Computed values

HSE06 gives K₂Pd(CN)₄ (P2₁/c, No. 14) a calculated bandgap energy of 5.54 eV.

PBE0@PBE predicts that CaC2-type BaO₂ ((001) biaxial strain, ε = +1.2%) has a calculated bandgap energy of 4.60 eV.

SCAN predicts that L12 Pt3Sn (Pm-3m) (at 9 GPa) has a calculated bandgap energy of 0.00 eV.

r2SCAN+rVV10 gives HfGeTe₃ (R3̄, No. 148) a calculated bandgap energy of 0.23 eV.